Calculated properties

Within PBEsol, tetragonal Hg$_2$TeS (No. 115) is found to have a unit-cell volume of 119.6 Å³ and a number of formula units Z of 1.

Within MS0, LaBi (Pm-3m) is found to have a cell volume V of 64.55 Å³ and a number of formula units Z of 1.

Ba3Sc2HfO9 (P-3m1) was studied in PBEsol, where its cell volume V equals 214.8 Å³ and its number of formula units Z equals 1.

cubic Ag$_7$Sn (No. 225) was studied in HSE12s, where its unit-cell volume equals 590.3 Å³, its number of atoms in the cell equals 32 and its volume per atom equals 18.45 Å³.

Within BEEF-vdW, tetragonal BaSr$_3$Ni$_4$Si$_4$ (No. 107) is found to have a unit cell volume of 590.6 Å³ and a number of formula units Z of 2.

orthorhombic ScAlCTe (No. 33) was studied in r2SCAN, where its unit cell volume equals 321.3 Å³ and its number of formula units Z equals 4.

hexagonal germanium(II) selenide (No. 194) was studied in HISS, where its conventional cell volume equals 89.85 Å³ and its number of formula units Z equals 2.

Within r2SCAN, orthorhombic Ir$_3$CuZn$_4$ (No. 69) is found to have a volume of the unit cell of 428.6 Å³, a number of atoms in the cell of 32 and a volume per atom of 13.39 Å³.

Cs2ReCl4F2 (C2/m) was studied in r2SCAN+rVV10, where its unit cell volume (Z = 2) equals 467.5 Å³.

hexagonal TaNb$_3$C$_4$ (No. 187) was studied in CHGNet 0.3.0 (machine-learned potential), where its unit cell volume (8 atoms) equals 107.2 Å³.

Within r2SCAN, monoclinic SrRh$_2$Se$_4$ (No. 11) is found to have a unit-cell volume (14 atoms) of 338.2 Å³ and a volume per atom of 24.16 Å³.

tetragonal Ba$_2$Ca$_2$OSe$_2$F$_2$ (No. 139) was studied in r2SCAN, where its conventional cell volume equals 400.9 Å³ and its number of atoms in the cell equals 18.

cubic ErNbMo$_4$ (No. 216) was studied in PBEsol, where its unit cell volume (Z = 4) equals 424.1 Å³.

Within PBE, rhombohedral Li$_3$CaMnN$_3$ (No. 148) is found to have a cell volume (hexagonal axes, Z = 6) of 523.7 Å³ and a volume per atom of 10.91 Å³.

rhombohedral NaBiSn$_2$O$_6$ (No. 146) was studied in HSE06, where its unit cell volume (hexagonal axes) equals 387.1 Å³ and its number of atoms in the cell equals 30.

Within HSE06, BaSrPtGa (R3m) is found to have a cell volume (hexagonal axes) of 442.5 Å³ and a number of atoms in the cell of 12.

Within r2SCAN+rVV10, Ru2RhPt (P2/m) is found to have a cell volume V (4 atoms) of 55.40 Å³.

tetragonal BeMnSiO$_4$ (No. 82) was studied in r2SCAN+U, where its unit-cell volume (Z = 2) equals 149.7 Å³ and its volume per atom equals 10.69 Å³.

Within r2SCAN0, hydroxyl topaz (Al$_2$SiO$_4$(OH)$_2$) (No. 62) is found to have a volume of the unit cell of 350.2 Å³ and a number of atoms in the cell of 44.

As2GaN3 (P3m1) was studied in HSE06 (remark: doubtful: it relaxed to a cell whose proportions differ from the given one's by over 8%), where its cell volume V equals 107.5 Å³, its number of atoms in the cell equals 6 and its volume per atom equals 17.92 Å³.

tetragonal Ti$_2$W$_8$Fe$_5$ (No. 136) was studied in PBEsol, where its unit cell volume (Z = 2) equals 415.5 Å³ and its volume per atom equals 13.85 Å³.

Within r2SCAN, Cs2FeF5 (P4/mmm) is found to have a unit-cell volume of 174.7 Å³ and a number of atoms in the cell of 8.

Within r2SCAN+rVV10, orthorhombic RhOSe (No. 45) is found to have a unit-cell volume of 2072 Å³, a number of atoms in the cell of 144 and a volume per atom of 14.39 Å³.

Within PBE+D3(BJ), CdSnO3 (Cm) is found to have a cell volume V (Z = 4) of 261.2 Å³.

tetragonal TiMoAl$_2$ (No. 123) was studied in PBE, where its volume of the conventional unit cell (Z = 1) equals 63.04 Å³.

Pb3SnSTe3 (R3m) was studied in r2SCAN+rVV10, where its conventional cell volume (hexagonal axes) equals 754.3 Å³ and its number of formula units Z equals 3.

Within r2SCAN, tetragonal Tb$_2$Re$_3$Si$_5$ (No. 128) is found to have a unit cell volume of 662.8 Å³, a number of atoms in the cell of 40 and a volume per atom of 16.57 Å³.

BiIrSe (P213) was studied in r2SCAN, where its volume of the conventional unit cell (12 atoms) equals 255.5 Å³ and its volume per atom equals 21.29 Å³.

thortveitite-type magnesium diarsenate was studied in r2SCAN, where its volume of the conventional unit cell (22 atoms) equals 259.8 Å³ and its volume per atom equals 11.81 Å³.

Within r2SCAN, MnAl30GeO48 (P1) is found to have a conventional cell volume of 673.6 Å³ and a number of atoms in the cell of 80.

trigonal FeCoPt (No. 156) was studied in MACE-MPA-0 (machine-learned potential), where its volume of the conventional unit cell equals 39.74 Å³ and its number of formula units Z equals 1.

monoclinic BaSrPb$_2$Sn$_2$ (No. 10) was studied in r2SCAN+rVV10, where its conventional cell volume equals 208.9 Å³, its number of atoms in the cell equals 6 and its volume per atom equals 34.81 Å³.